First-principles data

Sc3ZnIn2 (P4/mmm) by DFT (r2SCAN) → NN Sc–Zn separation 2.88 Å, NN Sc–In separation 3.07 Å
cubic perovskite CoCaH3 by DFT (r2SCAN) → density-of-states mass of conduction electrons 4.7 m_0, CB effective density of states at room temperature 2.6e+20 per cm³, gap to the next-higher conduction band in the same spin channel 1.01 eV, effective mass (holes) 13 m_0, hole DOS mass mdh 39 m_0, valence band effective density of states Nv at room temperature 6e+21 per cm³
orthorhombic Y2TiO5 (Pnma), electrons by r2SCAN with spin–orbit coupling → Seebeck coefficient (1e+18 cm⁻³ doping, 600 K) -717 μV/K, Seebeck coefficient (1e+19 cm⁻³ doping, 600 K) -519 μV/K, Seebeck coefficient (1e+20 cm⁻³ doping, 600 K) -321 μV/K, Seebeck coefficient (1e+21 cm⁻³ doping, 600 K) -128 μV/K
VSe2 (Cmce, No. 64), isolated sheet, 4 monolayers by rVV10 → cleavage energy 0.46 J m⁻²